DFT results

We ran hybrid DFT (HSE06) on BaPdAgGa [R3m] and found that its volume of the conventional unit cell (hexagonal axes) is 305.4 Å³ and its number of formula units Z is 3. We ran PET-MAD-S 1.6 (machine-learned potential) on Al5N3As2 [C2] and found that its volume of the conventional unit cell (20 atoms) is 286.6 Å³ and its volume per atom is 14.33 Å³. When Ni3PtAg5 [Imm2] is calculated with EAM (force field), the volume of the conventional unit cell (Z = 2) is 269.1 Å³. When RbLi2F3 [Immm] is calculated with r2SCAN+SOC, the volume of the conventional unit cell is 145.5 Å³ and the number of formula units Z is 2. We ran DFT (r2SCAN) on Nb4Ag3Au5 [I4mm] and found that its volume of the conventional unit cell (Z = 2) is 421.2 Å³ and its volume per atom is 17.55 Å³. When CsPb2BiO6 [C2/m] is calculated with DFT (r2SCAN), the volume of the conventional unit cell (20 atoms) is 446.4 Å³. We ran DFT (LDA) on B4 MgO and found that its volume of the conventional unit cell is 45.67 Å³, its number of formula units Z is 2 and its volume per atom is 11.42 Å³. When orthorhombic ZnSiN2 [Pna21] is calculated with PET-MAD-S 1.6 (machine-learned potential), the volume of the conventional unit cell is 164.5 Å³ and the number of atoms in the cell is 16. We ran optB86b-vdW on InPO2 [R-3m] and found that its volume of the conventional unit cell (hexagonal axes) is 169.2 Å³, its number of formula units Z is 3 and its volume per atom is 14.10 Å³. We ran DFT (r2SCAN) on RhPt2Zn3 [P4/mmm] and found that its volume of the conventional unit cell (Z = 1) is 82.74 Å³. We ran PBE+D3(BJ) on TaWSe4 [P-6m2] and found that its volume of the conventional unit cell is 123.6 Å³ and its number of formula units Z is 1. When Pb3Zn3S2Se4 [Cm] is calculated with DFT (r2SCAN), the volume of the conventional unit cell (24 atoms) is 685.7 Å³ and the volume per atom is 28.57 Å³. We ran hybrid DFT (HSE06) on Rh5Pb3 [Cmmm] and found that its volume of the conventional unit cell (16 atoms) is 270.1 Å³. When CoRu2PtNi3 [Imm2] is calculated with DFT (r2SCAN), the volume of the conventional unit cell is 172.2 Å³, the number of formula units Z is 2 and the volume per atom is 12.30 Å³. We ran DFT-PBEsol on BaCN2 [R-3m] and found that its volume of the conventional unit cell (hexagonal axes) is 238.8 Å³ and its number of atoms in the cell is 12. We ran DFT (r2SCAN) on La2Bi4O9 [P1] and found that its volume of the conventional unit cell is 551.1 Å³, its number of atoms in the cell is 30 and its volume per atom is 18.37 Å³. We ran PET-OMAD-S (machine-learned potential) on Si3P4 [P63/m] and found that its volume of the conventional unit cell (Z = 2) is 296.7 Å³. We ran SevenNet-l3i5 (machine-learned potential) on AgHfS2 [R3m] and found that its volume of the conventional unit cell (hexagonal axes, 12 atoms) is 234.2 Å³ and its volume per atom is 19.52 Å³. We ran DFT-PBEsol on Cd2SnPbP3As [P1] and found that its volume of the conventional unit cell is 212.1 Å³ and its number of atoms in the cell is 8. We ran DFT (r2SCAN) on SrTmSi4N7 [P63mc] and found that its volume of the conventional unit cell is 302.4 Å³, its number of atoms in the cell is 26 and its volume per atom is 11.63 Å³. When Si4Ge3Sn [Pmm2] is calculated with revTPSS, the volume of the conventional unit cell is 183.2 Å³, the number of atoms in the cell is 8 and the volume per atom is 22.90 Å³. We ran DFT-PBE on TiTaSi4 [Amm2] and found that its volume of the conventional unit cell is 176.8 Å³, its number of atoms in the cell is 12 and its volume per atom is 14.73 Å³. We ran DFT (LDA) on WSi2C3 [I-4m2] and found that its volume of the conventional unit cell (Z = 2) is 133.1 Å³. We ran MACE-MPA-0 (machine-learned potential) on rutile-type CuF2 [P42/mnm] and found that its volume of the conventional unit cell is 70.45 Å³, its number of formula units Z is 2 and its volume per atom is 11.74 Å³. When Na5InO4 [C2/m] is calculated with DFT (r2SCAN), the volume of the conventional unit cell (20 atoms) is 307.9 Å³ and the volume per atom is 15.39 Å³. We ran r2SCAN+D3(BJ) on Pt8TeSe7 [R3m] and found that its volume of the conventional unit cell (hexagonal axes, 48 atoms) is 959.2 Å³. We ran DFT (r2SCAN) on BaAu2NbS4 [Cm] and found that its volume of the conventional unit cell is 3258 Å³ and its number of atoms in the cell is 128. When Sn3Si5 [R3m] is calculated with GFN1-xTB (tight binding), the volume of the conventional unit cell (hexagonal axes) is 618.4 Å³ and the number of atoms in the cell is 24. When InVO4-V is calculated with hybrid DFT (HSE06), the volume of the conventional unit cell (12 atoms) is 131.3 Å³. When Fe3Ga2Al [P4/mmm] is calculated with PET-OMat-S (machine-learned potential), the volume of the conventional unit cell is 72.26 Å³ and the number of formula units Z is 1. We ran MACE-MPA-0 (machine-learned potential) on BaAl2NbO6 [R32] and found that its volume of the conventional unit cell (hexagonal axes) is 339.9 Å³ and its number of atoms in the cell is 30. We ran r2SCAN+U on CrTiTaO6 [P-421m] and found that its volume of the conventional unit cell (18 atoms) is 193.3 Å³.